We ran DFT-HSE06 on YAgO₂ (P6₃/mmc, hexagonal) and found that its unit cell volume (8 atoms) is 132.1 Å³ and its volume per atom is 16.51 Å³.

When Mg₂VWO₆ (P1, triclinic) is calculated with r²SCAN+U, the unit cell volume is 106.0 Å³ and the number of formula units Z is 1.

When Ca₂ZrTiO₆ (P4/mmm, tetragonal) is calculated with DFT-r2SCAN, the unit cell volume is 127.8 Å³, the number of formula units Z is 1 and the volume per atom is 12.78 Å³.

When Ru₅Si (P2/m, monoclinic) is calculated with DFT-r2SCAN, the unit cell volume is 80.83 Å³, the number of formula units Z is 1 and the volume per atom is 13.47 Å³.

When MgSnSe₂ (P-6m2, hexagonal) is calculated with PET-MAD-S 1.6 (machine-learned potential), the unit cell volume (Z = 1) is 117.0 Å³.

We ran MS0 on MoRu2Al6 (Fmmm) and found that its unit cell volume is 513.7 Å³ and its number of atoms in the cell is 36.

When PaNH₂ (Pmmn, orthorhombic) is calculated with DFT-r2SCAN, the unit cell volume (8 atoms) is 81.84 Å³ and the volume per atom is 10.23 Å³.

When ZnMoO₃ (R3c, rhombohedral) is calculated with CHGNet 0.3.0 (machine-learned potential), the unit cell volume (hexagonal axes) is 346.4 Å³, the number of atoms in the cell is 30 and the volume per atom is 11.55 Å³.

When Tb₂Cu(SO₄)₂(TeO₃)₂ (P-1, triclinic) is calculated with DFT-r2SCAN, the unit cell volume (21 atoms) is 281.4 Å³ and the volume per atom is 13.40 Å³.

We ran PET-OMat-S (machine-learned potential) on MoAu₄ (I4/m, tetragonal) and found that its unit cell volume (Z = 2) is 174.5 Å³.

When Sr₂N (R-3m, rhombohedral) is calculated with rev-vdW-DF2, the unit cell volume (hexagonal axes) is 260.0 Å³ and the number of atoms in the cell is 9.

When Pt₄AlSnGe₂ (Cmc2₁, orthorhombic) is calculated with DFT-r2SCAN, the unit cell volume is 543.4 Å³ and the number of atoms in the cell is 32.

When PbBi₆Te₁₀ (R-3m, rhombohedral) is calculated with PET-OMat-S+D3(BJ) (machine-learned potential), the unit cell volume (hexagonal axes) is 1720 Å³ and the number of atoms in the cell is 51.

We ran DFT-PBEsol on tetragonal PdO (P4₂/mmc, tetragonal) and found that its unit cell volume (Z = 2) is 49.15 Å³.

When Au₃Ge (Pm-3m, cubic) is calculated with DFT-r2SCAN, the unit cell volume (4 atoms) is 71.28 Å³.

We ran DFT-r2SCAN on CrFeIr6 (P-6m2) and found that its unit cell volume is 109.8 Å³ and its number of formula units Z is 1.

When Sr2V3O9 (Cc) is calculated with DFT-HSE06, the unit cell volume (Z = 4) is 744.2 Å³.

When Co2NiCu3Sn6 (R-3) is calculated with DFT-HSE06, the unit cell volume (hexagonal axes) is 635.5 Å³ and the number of atoms in the cell is 36.

We ran r²SCAN+rVV10 on RaRhCuH₆ (C2/m, monoclinic) and found that its unit cell volume (36 atoms) is 442.8 Å³.

We ran DFT-r2SCAN on Sc₂Co₃Ir₃B₄ (P6/mmm, hexagonal) and found that its unit cell volume is 140.5 Å³ and its number of atoms in the cell is 12.

We ran DFT-PBEsol on WC-type RuB and found that its unit cell volume is 19.83 Å³ and its number of formula units Z is 1.

When RbKSeS (P3m1, trigonal) is calculated with PET-MAD-S 1.6 (machine-learned potential), the unit cell volume (4 atoms) is 138.2 Å³.

We ran DFT-PBEsol on beta-CsCl and found that its unit cell volume (Z = 4) is 328.4 Å³ and its volume per atom is 41.05 Å³.

When ZrTaC2 (R-3m) is calculated with DFT-PBE, the unit cell volume (hexagonal axes, 12 atoms) is 144.6 Å³.